Q: What does r2SCAN+rVV10 give for glassy Si0.634B0.085N0.28:H (18 at.% H, mass density 2.011 g cm⁻³) (remark: a learned potential made the glass)?
A: The pressure is -1.7 GPa.